DFT results

Task: estimate the r²SCAN result for triclinic Ag4TeS7 in P1, #1 ((001)-plane biaxial strain: +1.2%).
Answer: longest Te bond length in the first coordination shell 2.398 Å and strain perpendicular to the (001) plane -1.407 %

Task: estimate the r²SCAN result for orthorhombic Ca4SeTe3 in Cmmm, #65.
Answer: longest Te bond length in the first coordination shell 3.210 Å